Simulation summary

formula	symmetry	system	theory	result
orthorhombic As2 Ca2 Mg1	Cmc21, #36	at a temperature of 300 K	r²SCAN+rVV10	lattice thermal conductivity 3.2 W/(m K); isotopically pure lattice thermal conductivity 3.2 W/(m K); lattice thermal conductivity in 100 nm grains 2.3 W/(m K); lattice thermal diffusivity 2.1 mm²/s; isochoric heat capacity 1.55 MJ/(m³ K); heat capacity weighted anharmonic linewidth percent of frequency 1.4
Bi/4H-SiC(0001) contact	-	-	r2SCAN	interface energy 1.84 J/m²